Simulation summary

monoclinic CrH₂F₂ in No. 12
functional: r²SCAN+U+rVV10
E_above_hull: 78 meV per atom
volumetric mass density: 2.56 g/cm^3

triclinic CuGd₃O₆ in No. 2
functional: DFT-r2SCAN
modulus of rigidity: 59 GPa
Young's modulus: 155 GPa

monoclinic BiSbTe₃ in No. 10, Te vacancy defect (Vac_Te), Wyckoff position 2n (0.28, 0.5, 0.36), chemical-potential limit that minimizes the defect formation energy
functional: r²SCAN+rVV10 with HSE06 band edges
remark: further charges may be stable
ΔE_f(q = +2) with the Fermi energy at the VBM: 1.00 eV
ΔE_f(q = 0) with the Fermi energy at the VBM: 1.45 eV

tetragonal IrNiHf₄ in No. 97
functional: DFT-r2SCAN
5d orbital population per Hf atom (occupied states): 3.0
occupied Hf 5d band centre relative to E_F: -1.95 eV
3d orbital population per Ni atom (occupied states): 8.8
occupied Ni 3d band centre relative to E_F: -2.34 eV
5d orbital population per Ir atom (occupied states): 7.9
occupied Ir 5d band centre relative to E_F: -3.67 eV

NiSb contact to Ga₂AsSb(001)
functional: r²SCAN with HSE06 band edges
remark: this method failed a lab check: a barrier's change between two contacts on one III–V crystal; this method failed a lab check: a barrier's change between two nitrides or other such compounds on Si or Ge
n-type Schottky barrier: 0.20 eV
p-type Schottky barrier: 0.22 eV

Hf-Al-Zr-Si-O glass (cation ratio Hf:Al:Zr:Si = 60:16:16:8)
functional: r²SCAN+rVV10
remark: a learned potential made the glass; this method failed its lab check; its conductivities tend to be low
thermal conductivity at 300 K from Allen-Feldman theory: 0.842 W/m-K
coefficient of thermal diffusivity at 300 K: 0.336 mm²/s

rhombohedral Ga₃Ni₄Si in No. 146
functional: DFT-r2SCAN
minimum Ni–Si interatomic distance: 2.26 Å
minimum Ni–Ga interatomic distance: 2.40 Å

F-43m YPtSb(110) on F-43m CdTe(110)
functional: r²SCAN+rVV10
work of separation per unit area: 1.34 J/m²
shortest nearest-neighbour distance across the interface: 2.80 Å
interfacial dipole energy: -0.21 eV

Fr6H2BrCl3 in Cm, -1.5% biaxial strain in the (100) plane
functional: DFT (LDA)
theoretical energy gap: 2.27 eV

orthorhombic RuLaC₂ in No. 38
functional: DFT-r2SCAN
5d orbital population per La atom (occupied states): 1.8
occupied La 5d band centre relative to E_F: -3.27 eV
4f orbital population per La atom (occupied states): 0.2
occupied La 4f band centre relative to E_F: -2.10 eV
4d orbital population per Ru atom (occupied states): 7.0
occupied Ru 4d band centre relative to E_F: -2.68 eV

monoclinic CoMgSr₃O₆ in No. 15
functional: r²SCAN+U
3d orbital population per Co atom (occupied states): 6.9
occupied Co 3d band center relative to the valence band maximum: -3.23 eV
2p orbital population per O atom (occupied states): 5.2
occupied O 2p band center relative to the valence band maximum: -1.70 eV

4H-SiC in P63mc, Cl on C's site next to interstitial N
functional: DFT-r2SCAN
metastable (+/0) thermodynamic transition level above the valence band edge: 1.15 eV

1T-ZrS₂, after r2SCAN+rVV10 structural relaxation
functional: QSGW with the vertex
theoretical direct band gap: 2.61 eV

monoclinic La₄N₂Te₂Se in No. 12, at a temperature of 600 K
functional: r²SCAN+rVV10
lattice thermal conductivity along the a axis within a single 100 nm grain: 0.99 W/m-K
intragrain lattice thermal conductivity along b for a grain size of 100 nm: 2.0 W/m-K
grain-interior phonon thermal conductivity parallel to c at 100 nm grain size: 0.80 W/m-K

orthorhombic HgP₂ in No. 33, electrons as charge carriers
functional: HSE06+SOC
Seebeck coefficient S at T = 900 K and doping concentration 1e+18 cm⁻³: -715 μV/K
Seebeck coefficient S at T = 900 K and doping concentration 1e+19 cm⁻³: -517 μV/K
Seebeck coefficient S at T = 900 K and doping concentration 1e+20 cm⁻³: -322 μV/K
Seebeck coefficient S at T = 900 K and doping concentration 1e+21 cm⁻³: -146 μV/K

Ti6CO3N2 in C2/m
functional: DFT-r2SCAN
modulus of rigidity: 142 GPa
Young's modulus: 357 GPa
negative ratio of transverse to axial strain: 0.26
volumetric mass density: 5.31 g/cm^3
bulk modulus −V(∂P/∂V): 248 GPa
elastic anisotropy index Aᵁ: 0.11

tetragonal Cd₃SrS₄ in No. 123
functional: r²SCAN+D3(BJ)
hole conductivity effective mass (directional harmonic mean): 0.670 m_e

monoclinic Ta₂Ag₃K₃S₈ in No. 15
functional: DFT-HSE06
theoretical direct band gap: 3.21 eV
theoretical E_gap with SO coupling: 3.19 eV
theoretical lowest direct bandgap including spin-orbit interaction: 3.20 eV

orthorhombic YbSeO₄ in No. 63
functional: DFT-r2SCAN
theoretical energy gap: 0.00 eV

SrZr(PO4)2 in P-1, interstitial H
functional: r²SCAN with HSE06 band edges
(+/-) thermodynamic transition level above the valence band edge: 4.35 eV
(+/-) thermodynamic transition level below the conduction band edge: 1.75 eV

CaFe2O4-type Ti₂NaO₄
functional: PBEsol+SOC
net spin moment: 0.14 Bohr magnetons per atom

orthorhombic GaAg₅Mg₆ in No. 65
functional: DFT-r2SCAN
ω_p: 6.67 eV
rms Fermi velocity ⟨v_F²⟩^(1/2): 10.9 ×10⁵ m/s
product of resistivity and mean free path: 12.6 ×10⁻¹⁶ Ω m²
smallest principal plasma frequency: 6.14 eV
maximum plasma frequency: 7.10 eV
resistivity–mean free path product along the best axis: 11.2 ×10⁻¹⁶ Ω m²

Fm-3m MgO(100) on Pm-3m Mg3NF3(100)
functional: r²SCAN+rVV10 with HSE06 band edges
valence band discontinuity ΔE_v (positive if higher in MgO): -1.11 eV
conduction band discontinuity ΔE_c (positive if higher in MgO): 0.0987 eV

orthorhombic MoNpBi₂O₈ in No. 65
functional: r²SCAN shifted to the HSE06 gap
theoretical absorption edge offset above E_g: 0.04 eV
direct optical absorption onset E_onset at 10 μm⁻¹: 2.22 eV
α_direct at λ = 589 nm: 6.6 per μm
limiting efficiency of a 0.5-micrometre-thick solar cell based on the direct absorption spectrum: 30.1 %

Ca3Zn2Si2 in C2/m
functional: DFT-r2SCAN
imaginary part of the dielectric constant due to interband transitions at 0.5 eV: 18
imaginary part of the dielectric constant due to interband transitions at 0.75 eV: 16
imaginary part of the dielectric constant due to interband transitions at 1 eV: 16
imaginary part of the dielectric constant due to interband transitions at 1.25 eV: 11
imaginary part of the dielectric constant due to interband transitions at 1.5 eV: 9.8
imaginary part of the dielectric constant due to interband transitions at 2 eV: 20

Ti(0001)/rhombohedral GeTe(112̄0)
functional: r²SCAN+rVV10
remark: this method failed a lab check: work of separation
work of separation per unit area: 2.72 J/m²

MnInO3 in P21/m
functional: r²SCAN+U
mean atomic volume: 11.8 A^3/atom

tetragonal TiCu₂Rb₂S₄ in No. 132
functional: HSE06+D3
theoretical direct band gap: 3.00 eV

orthorhombic AcI₂Br in No. 63
functional: r²SCAN+rVV10
principal EFG component V_zz at the Br site: -11.7 ×10²¹ V/m²
η_Q(Br): 0.07
Br quadrupolar coupling constant C_Q (absolute value): 87.3 MHz
highest nuclear quadrupole resonance frequency of bromine: 43.7 MHz

RaCuZnF7 in P21/c
functional: r²SCAN+U
remark: without scattering by spins
BTE-calculated LTC along the a axis at 300 K using r2SCAN+U: 1.76 W/m-K
b-axis κ_L at 300 K from the phonon BTE with r2SCAN+U: 1.79 W/m-K
κ_L along c at 300 K (r2SCAN+U, phonon BTE): 1.96 W/m-K
largest eigenvalue of κ_lat (r2SCAN+U, phonon BTE, T = 300 K): 1.98 W/m-K
average κ_L at 300 K without isotope scattering (r2SCAN+U, phonon BTE): 1.84 W/m-K

zinc-blende CdSe, ε_biax = +1% in the (110) plane
functional: PET-MAD-S 1.6 (machine-learned potential)
strain energy E_s: 1.245 meV per atom
avg. in-plane stress (+ = tension): 0.721 GPa

rhombohedral BePbS₂ in No. 166, P = 1.5 GPa
functional: DFT-PBEsol
density of states within about 0.2 eV of the Fermi energy: 0.101 states/eV per atom